Calculated properties

- monoclinic Tl₂CrPu₃O₁₂ (space group C2/m): r2SCAN meta-GGA net magnetic moment 8.00 μB per formula unit
- orthorhombic Eu₂Pd₃P₅ (space group Ibam): PBE+U (remark: another spin order may be lower) total spin moment 13.99 μB/formula unit
- CsAgCl3 (space group I4/mmm): HSE06+D3 magnetic moment 0.00 μB per formula unit
- cubic YAg₂In (space group Fm3̄m): r2SCAN meta-GGA magnetic moment 0.00 μB per formula unit
- La6PuO12 (space group R-3): r2SCAN meta-GGA magnetic moment 2.00 μB per formula unit
- orthorhombic CaNb₂O₄ (space group Pbcm): r2SCAN+rVV10 magnetic moment 0.00 μB per formula unit
- orthorhombic MnO (manganese(II) oxide) (space group Pbca): r2SCAN+U total magnetic moment 0.00 μB per formula unit
- rhombohedral LiHfSe₂ (space group R3̄m): r2SCAN+rVV10 total magnetic moment 0.00 μB per formula unit